Task: estimate the r2SCAN result for Al2Ir2Mn2TiHf (space group P-4m2).
Answer: EFG tensor eigenvalue Vzz for Hf 3.01 ×10²¹ V/m², unsigned quadrupole coupling constant (QCC) of Hf 245 MHz, frequency of the uppermost Hf NQR line 50.0 MHz, EFG tensor eigenvalue Vzz for Ti 1.01 ×10²¹ V/m² and ηQ(Ti) 0.17

Task: estimate the PBEsol+U result for AgF2 (space group Cmce) (remark: without LO-TO splitting).
Answer: highest optical phonon frequency at Γ 436 cm-1

Task: estimate the DD-r²SCANH result for Al2GaInP4 (space group P222_1).
Answer: computed maximum gap around the Fermi energy 2.394 eV and computed gap between the highest occupied and lowest unoccupied levels 2.394 eV

Task: estimate the r²SCAN with HSE06 band edges result for a Ba-on-Cs substitution in Na8CsB21O36 (space group I-4) (in the growth regime where the defect forms most readily).
Answer: E_f(q = +1, EF = E_VBM) -2.65 eV, E_f(q = 0, EF = E_VBM) 2.66 eV and E_f(q = -1, EF = E_VBM) 9.02 eV

Q: What does r2SCAN give for Zn2CdRb2GeTe6 (space group C2/c)?
A: The D_calc is 4.78 g/cm^3, the decomposition energy (negative if stable) is 22 meV atom⁻¹ and the cohesive energy is 2.58 eV atom⁻¹.

Q: What does r2SCAN give for Al2Y (space group P6/mmm) (-1% isotropic strain within the (0001) plane)?
A: The lowest optical phonon frequency at Γ (imaginary shown as negative) is 160.0 cm-1.

Task: estimate the PBE0 result for Zr7GdO15F (space group P1).
Answer: computed band gap 6.12 eV

Task: estimate the r2SCAN result for Zr2TiPd3 (space group Imma).
Answer: intraband plasma frequency 3.48 eV, rms band velocity at the Fermi level 3.23 ×10⁵ m/s, ρ0 × λ 14.9 ×10⁻¹⁶ Ω m², minimum unscreened plasma frequency 2.60 eV, plasma frequency along the direction where it is highest 3.94 eV and resistivity scaling figure of merit ρλ for the best axis 11.6 ×10⁻¹⁶ Ω m²

Q: What does r2SCAN give for V4Al3 (space group I4/mmm)?
A: The high-energy cut-off of the phonon spectrum is 48 meV.

Task: estimate the r²SCAN+rVV10 result for C9H18N2O4 (space group P21).
Answer: electron effective mass along [100] 2.0 mₑ and electron mass parallel to the b-axis 6.7 mₑ

Q: What does r2SCAN give for TaPrO4 (space group P2_1/c)?
A: The rigidity modulus is 48.0 GPa, the elastic modulus (E) is 130 GPa, the Poisson's ratio σ is 0.36, the D_calc is 7.94 g/cm^3, the bulk modulus under hydrostatic loading is 145 GPa and the universal anisotropy index A^U is 6.7.

Task: estimate the r2SCAN result for Co2Sr2P2N (space group C2/m).
Answer: N(EF) 0.23 per eV per atom

Task: estimate the r2SCAN result for Zn3MnSe4 (space group P-43m).
Answer: antiferromagnetic ordering temperature 9.8 K, magnetic transition temperature (MFA) 21 K, θCW -62 K, total magnon bandwidth W_mag 4.0 meV, maximum magnon propagation speed 3.4 km/s and minimum spin-wave velocity 0.87 km/s

Task: estimate the r²SCAN+rVV10 result for P63/mmc RhTe(10-10) on R3m BaTiO3(11-20), fit 2.
Answer: shortest film–substrate distance 2.86 Å and interface dipole potential step ΔV 0.147 eV

Task: estimate the HSE06 result for SnP2S6 (space group R3).
Answer: atomic volume 26.1 Å³/atom

Q: What does r2SCAN give for Zr3PN (space group Cmcm)?
A: The Im ε_inter at ħω = 3 eV is 10 and the Im ε_inter at ħω = 5 eV is 8.3.